A self-trapped hole polaron in ternary skutterudite Rh₂Ge₃Se₃ (R3̄) was studied in DFT-r2SCAN (remark: no self-trapped carrier was found), where its energy gain of the trapped state over the delocalized state equals 0.00 eV.